Formula & Space group & Theory & Volume scaling exponent of the magnetic moment & Bulk modulus [GPa] \\
\hline
Sc$_{8}$Fe$_{2}$Pd & No. 12 & r2SCAN & 2.16 & 64.4 \\